Simulation summary

| Compound | Space group | Functional | Result |
|---|---|---|---|
| Zn₃Sn | P1̄ | r²SCAN | plasma frequency 6.88 eV; root-mean-square Fermi velocity 11.4 ×10⁵ m/s; ρλ 12.7 ×10⁻¹⁶ Ω m²; lowest Drude plasma frequency 5.52 eV; ħω_p (max) 8.31 eV; ρλ product along the best axis 9.17 ×10⁻¹⁶ Ω m² |
| RhZnSn₄ | I4/mcm | r²SCAN | plasma frequency 4.40 eV; root-mean-square Fermi velocity 5.86 ×10⁵ m/s; ρλ 16.1 ×10⁻¹⁶ Ω m²; lowest Drude plasma frequency 3.52 eV; ħω_p (max) 5.77 eV; ρλ product along the best axis 10.2 ×10⁻¹⁶ Ω m² |
| Ti4Zn5Al2 | P2/m | r²SCAN | plasma frequency 2.33 eV; root-mean-square Fermi velocity 2.63 ×10⁵ m/s; ρλ 27.6 ×10⁻¹⁶ Ω m²; lowest Drude plasma frequency 1.68 eV; ħω_p (max) 3.07 eV; ρλ product along the best axis 17.6 ×10⁻¹⁶ Ω m² |
| Ti₂CuGa₃ | Cm | r²SCAN | plasma frequency 2.52 eV; root-mean-square Fermi velocity 3.32 ×10⁵ m/s; ρλ 27.4 ×10⁻¹⁶ Ω m²; lowest Drude plasma frequency 1.87 eV; ħω_p (max) 3.46 eV; ρλ product along the best axis 15.5 ×10⁻¹⁶ Ω m² |
| Ta₃Pd₂Pt₂ | Cmmm | r²SCAN | plasma frequency 4.96 eV; root-mean-square Fermi velocity 5.27 ×10⁵ m/s; ρλ 11.2 ×10⁻¹⁶ Ω m²; lowest Drude plasma frequency 2.56 eV; ħω_p (max) 6.55 eV; ρλ product along the best axis 6.65 ×10⁻¹⁶ Ω m² |
| Y₃Se₂S₂ | C2/m | r²SCAN+rVV10 | plasma frequency 3.17 eV; root-mean-square Fermi velocity 5.86 ×10⁵ m/s; ρλ 29.4 ×10⁻¹⁶ Ω m²; lowest Drude plasma frequency 2.86 eV; ħω_p (max) 3.64 eV; ρλ product along the best axis 22.4 ×10⁻¹⁶ Ω m² |
| MnAl2Si | P63/mmc | r²SCAN | plasma frequency 3.08 eV; root-mean-square Fermi velocity 4.04 ×10⁵ m/s; ρλ 21.7 ×10⁻¹⁶ Ω m²; lowest Drude plasma frequency 1.91 eV; ħω_p (max) 3.52 eV; ρλ product along the best axis 17.0 ×10⁻¹⁶ Ω m² |
| Co₂RuGa₄ | I4/mmm | r²SCAN | plasma frequency 3.77 eV; root-mean-square Fermi velocity 5.54 ×10⁵ m/s; ρλ 19.7 ×10⁻¹⁶ Ω m²; lowest Drude plasma frequency 3.53 eV; ħω_p (max) 4.22 eV; ρλ product along the best axis 15.8 ×10⁻¹⁶ Ω m² |
| MgCu5Ga2 | P4/mmm | r²SCAN | plasma frequency 7.91 eV; root-mean-square Fermi velocity 11.5 ×10⁵ m/s; ρλ 9.18 ×10⁻¹⁶ Ω m²; lowest Drude plasma frequency 7.25 eV; ħω_p (max) 8.22 eV; ρλ product along the best axis 8.47 ×10⁻¹⁶ Ω m² |
| Zr₄NbAl₃ | P4/mmm | r²SCAN | plasma frequency 2.19 eV; root-mean-square Fermi velocity 3.14 ×10⁵ m/s; ρλ 34.0 ×10⁻¹⁶ Ω m²; lowest Drude plasma frequency 1.30 eV; ħω_p (max) 2.52 eV; ρλ product along the best axis 26.5 ×10⁻¹⁶ Ω m² |
| Heusler Ru₂MnGa | Fm3̄m | r²SCAN | plasma frequency 2.99 eV; root-mean-square Fermi velocity 3.22 ×10⁵ m/s; ρλ 18.6 ×10⁻¹⁶ Ω m² |
| Sr3Tl5 | Cmcm | r²SCAN | plasma frequency 2.77 eV; root-mean-square Fermi velocity 4.53 ×10⁵ m/s; ρλ 30.6 ×10⁻¹⁶ Ω m²; lowest Drude plasma frequency 2.57 eV; ħω_p (max) 3.07 eV; ρλ product along the best axis 26.3 ×10⁻¹⁶ Ω m² |
| Ca₃Cu₃Ga₈ | Immm | r²SCAN | plasma frequency 4.27 eV; root-mean-square Fermi velocity 7.20 ×10⁵ m/s; ρλ 19.8 ×10⁻¹⁶ Ω m²; lowest Drude plasma frequency 3.90 eV; ħω_p (max) 4.52 eV; ρλ product along the best axis 17.4 ×10⁻¹⁶ Ω m² |
| VCo6Ga5 | Cmmm | r²SCAN | plasma frequency 2.47 eV; root-mean-square Fermi velocity 2.80 ×10⁵ m/s; ρλ 24.3 ×10⁻¹⁶ Ω m²; lowest Drude plasma frequency 2.29 eV; ħω_p (max) 2.67 eV; ρλ product along the best axis 19.5 ×10⁻¹⁶ Ω m² |
| La₂RuSn₂ | C2/m | r²SCAN | plasma frequency 1.70 eV; root-mean-square Fermi velocity 2.13 ×10⁵ m/s; ρλ 40.0 ×10⁻¹⁶ Ω m²; lowest Drude plasma frequency 1.37 eV; ħω_p (max) 1.85 eV; ρλ product along the best axis 34.0 ×10⁻¹⁶ Ω m² |
| Y₄CO | P2/m | r²SCAN+rVV10 | plasma frequency 2.55 eV; root-mean-square Fermi velocity 2.85 ×10⁵ m/s; ρλ 22.3 ×10⁻¹⁶ Ω m²; lowest Drude plasma frequency 2.27 eV; ħω_p (max) 2.89 eV; ρλ product along the best axis 18.1 ×10⁻¹⁶ Ω m² |
| K₂BaYF₈ | I4̄m2 | r²SCAN | plasma frequency 0.30 eV; root-mean-square Fermi velocity 0.35 ×10⁵ m/s; ρλ 204 ×10⁻¹⁶ Ω m²; lowest Drude plasma frequency 0.29 eV; ħω_p (max) 0.33 eV; ρλ product along the best axis 196 ×10⁻¹⁶ Ω m² |
| La₄Ni₃Sn₈ | Pmm2 | r²SCAN | plasma frequency 3.42 eV; root-mean-square Fermi velocity 4.99 ×10⁵ m/s; ρλ 22.5 ×10⁻¹⁶ Ω m²; lowest Drude plasma frequency 1.79 eV; ħω_p (max) 4.13 eV; ρλ product along the best axis 15.5 ×10⁻¹⁶ Ω m² |
| La4CoCu2 | C2/m | r²SCAN | plasma frequency 2.90 eV; root-mean-square Fermi velocity 3.16 ×10⁵ m/s; ρλ 20.0 ×10⁻¹⁶ Ω m²; lowest Drude plasma frequency 2.68 eV; ħω_p (max) 3.15 eV; ρλ product along the best axis 17.5 ×10⁻¹⁶ Ω m² |
| SrNi₄Sb₂ | R3̄m | r²SCAN | plasma frequency 3.60 eV; root-mean-square Fermi velocity 4.19 ×10⁵ m/s; ρλ 16.8 ×10⁻¹⁶ Ω m²; lowest Drude plasma frequency 1.26 eV; ħω_p (max) 4.32 eV; ρλ product along the best axis 11.7 ×10⁻¹⁶ Ω m² |
| Mn₂CoIr | I4̄m2 | r²SCAN | plasma frequency 4.16 eV; root-mean-square Fermi velocity 3.54 ×10⁵ m/s; ρλ 11.7 ×10⁻¹⁶ Ω m²; lowest Drude plasma frequency 4.06 eV; ħω_p (max) 4.36 eV; ρλ product along the best axis 11.3 ×10⁻¹⁶ Ω m² |
| SrCaZnAl | F4̄3m | r²SCAN | plasma frequency 4.98 eV; root-mean-square Fermi velocity 6.86 ×10⁵ m/s; ρλ 14.3 ×10⁻¹⁶ Ω m² |
| NiRhPdAl | F-43m | r²SCAN | plasma frequency 1.41 eV; root-mean-square Fermi velocity 1.36 ×10⁵ m/s; ρλ 42.0 ×10⁻¹⁶ Ω m² |
| Cu₄Au₃Zn₄ | Immm | r²SCAN | plasma frequency 7.03 eV; root-mean-square Fermi velocity 10.2 ×10⁵ m/s; ρλ 10.8 ×10⁻¹⁶ Ω m²; lowest Drude plasma frequency 6.54 eV; ħω_p (max) 7.70 eV; ρλ product along the best axis 9.49 ×10⁻¹⁶ Ω m² |